DFT results

Crystal & Space group & Functional & Average volume per atom [Å³ per atom] \\
\hline
CoGaAl₂ & Cmcm, #63 & DFT-PBEsol & 14 \\